We ran LDA on TiRhNi2 [P4/mmm] and found that its total spin moment per formula unit is 0.08 μB.

When MnCu [P4/mmm, No. 123] is calculated with rMS-RPBEl, the total magnetic moment per formula unit is 0.00 μB.

When Cu32Cd15CrO64 [C2, No. 5] is calculated with r²SCAN+U (remark: the magnetic order is undecided), the net moment is 3.27 μB per formula unit.

When La4Ge2Te [I-42d] is calculated with r²SCAN, the total magnetic moment is 1.59 μB/formula unit.

When Mn2CoNi [Fm-3m, No. 225] is calculated with r²SCAN, the net moment is 9.06 μB/formula unit.

We ran r²SCAN+rVV10 on pyrostilpnite (Ag3SbS3) and found that its magnetic moment per formula unit is 0.00 μB.

When Ca4Nb2O9 [P21/c, No. 14] is calculated with r²SCAN, the net magnetic moment per formula unit is 0.00 μB.

We ran r²SCAN+rVV10 on KNi2Te3 [R-3m, No. 166] and found that its net magnetic moment is 0.00 μB/formula unit.

We ran r²SCAN on Ba2MnIF5 [P21/m] and found that its magnetic moment per formula unit is 0.00 μB.

When Zr7Cu2Te2 [Imm2, No. 44] is calculated with r²SCAN, the magnetic moment per formula unit is 0.00 μB.

We ran r²SCAN on TmAgSe2 [Pnma] (remark: 4f moments left out) and found that its total magnetic moment per formula unit is 0.00 μB.

We ran r²SCAN+rVV10 on NiS6F2 [C2/m, No. 12] and found that its net moment per formula unit is 0.00 μB.

We ran r²SCAN on Y4MgGa12 [Im-3m, No. 229] and found that its total magnetic moment per formula unit is 0.00 μB.

We ran r²SCAN+rVV10 on RaCuSi2O6 [P4/mmm, No. 123] and found that its magnetic moment is 0.00 μB/formula unit.

We ran WC on rutile VO2 and found that its magnetic moment is 1.00 μB/formula unit.

When Bi3InTe6 [R-3m] is calculated with r²SCAN+rVV10, the net magnetic moment is 0.00 μB per formula unit.